Simulation summary

r2SCAN with HSE06 band edges run on TiC on GaN(0001) (remark: this method failed its lab check) finished: n-type SBH = 1.32 eV, p-type SBH = 1.84 eV